Simulation summary

PTa [Fm-3m, cubic] was studied in DFT (PBE), where its unit-cell volume (Z = 4) equals 130.2 Å³.
Tl2Si2O5 [P321] was studied in r²SCAN+rVV10, where its unit-cell volume equals 158.4 Å³, its number of atoms in the cell equals 9 and its volume per atom equals 17.60 Å³.